{"formula": "LaY3B24", "sg": "Pmmm", "xc": "r2SCAN", "colour CIELAB (L*)": 45, "colour CIELAB (a*)": -5, "colour CIELAB (b*)": -22, "colour CIELAB (C*)": 23}
{"formula": "Cu2Sc5Te", "sg": "I4/mcm", "xc": "r2SCAN", "colour CIELAB (L*)": 76, "colour CIELAB (a*)": -2, "colour CIELAB (b*)": 13, "colour CIELAB (C*)": 13}
{"formula": "Zn4Pt2Mg3", "sg": "P-3m1", "xc": "r2SCAN", "colour CIELAB (L*)": 76, "colour CIELAB (a*)": 21, "colour CIELAB (b*)": 9, "colour CIELAB (C*)": 23}
{"formula": "InZn2Sr4", "sg": "R-3m", "xc": "r2SCAN", "colour CIELAB (L*)": 82, "colour CIELAB (a*)": 0.00, "colour CIELAB (b*)": 4, "colour CIELAB (C*)": 4}
{"formula": "GaCu2Y", "sg": "P63/mmc", "xc": "r2SCAN", "colour CIELAB (L*)": 74, "colour CIELAB (a*)": -7, "colour CIELAB (b*)": 6, "colour CIELAB (C*)": 9}
{"formula": "Ba2IrSnN", "sg": "P4/mmm", "xc": "r2SCAN+rVV10", "colour CIELAB (L*)": 74, "colour CIELAB (a*)": -1, "colour CIELAB (b*)": 9, "colour CIELAB (C*)": 9}
{"formula": "Zn2RuLa", "sg": "P21/m", "xc": "r2SCAN", "colour CIELAB (L*)": 78, "colour CIELAB (a*)": 1, "colour CIELAB (b*)": 3, "colour CIELAB (C*)": 3}
{"formula": "ZrCl", "sg": "P-3m1", "xc": "r2SCAN+rVV10", "colour CIELAB (L*)": 75, "colour CIELAB (a*)": -10, "colour CIELAB (b*)": 16, "colour CIELAB (C*)": 19}
{"formula": "RhMoNb4", "sg": "P2/m", "xc": "r2SCAN", "colour CIELAB (L*)": 85, "colour CIELAB (a*)": 0.00, "colour CIELAB (b*)": 6, "colour CIELAB (C*)": 6}
{"formula": "CaPt6Ga4", "sg": "P-6m2", "xc": "r2SCAN", "colour CIELAB (L*)": 78, "colour CIELAB (a*)": 2, "colour CIELAB (b*)": 0.00, "colour CIELAB (C*)": 2}
{"formula": "GaZn2Ni2", "sg": "C2/m", "xc": "r2SCAN", "colour CIELAB (L*)": 73, "colour CIELAB (a*)": 6, "colour CIELAB (b*)": 2, "colour CIELAB (C*)": 6}
{"formula": "Zn3NiLa2Ge4", "sg": "P-4m2", "xc": "r2SCAN", "colour CIELAB (L*)": 81, "colour CIELAB (a*)": -1, "colour CIELAB (b*)": 7, "colour CIELAB (C*)": 7}
{"formula": "Bi4Ag3MgBa2", "sg": "P-4m2", "xc": "r2SCAN+rVV10", "colour CIELAB (L*)": 73, "colour CIELAB (a*)": 2, "colour CIELAB (b*)": -4, "colour CIELAB (C*)": 5}
{"formula": "BaMg9Au2", "sg": "I41/amd", "xc": "r2SCAN", "colour CIELAB (L*)": 87, "colour CIELAB (a*)": 2, "colour CIELAB (b*)": 0.00, "colour CIELAB (C*)": 2}
{"formula": "Sc3Rh4Ge", "sg": "P4/mmm", "xc": "r2SCAN", "colour CIELAB (L*)": 70, "colour CIELAB (a*)": 5, "colour CIELAB (b*)": 3, "colour CIELAB (C*)": 6}
{"formula": "Pt2Y2La", "sg": "P4/mbm", "xc": "r2SCAN", "colour CIELAB (L*)": 79, "colour CIELAB (a*)": 3, "colour CIELAB (b*)": 8, "colour CIELAB (C*)": 9}